Task: estimate the r2SCAN result for CoTa (P6_3/mmc).
Answer: D(EF) 0.82 per eV per atom

Task: estimate the r2SCAN result for Al4Au2Ba (Pnma).
Answer: D(EF) 0.30 per eV per atom

Task: estimate the r2SCAN result for Ti6CoNi2 (Amm2).
Answer: D(EF) 0.63 per eV per atom

Q: What does r2SCAN give for YSi3 (I4/mmm)?
A: The D(EF) is 0.34 per eV per atom.

Q: What does r2SCAN give for Ga2V4N (I4_1/amd)?
A: The D(EF) is 0.45 per eV per atom.

Task: estimate the r2SCAN result for Al6VTi (P4/mmm).
Answer: D(EF) 0.43 per eV per atom

Task: estimate the r2SCAN result for Pa3AcCs4O12 (Im-3m).
Answer: D(EF) 0.44 per eV per atom

Task: estimate the r2SCAN result for USbAs (P4/nmm).
Answer: D(EF) 0.29 per eV per atom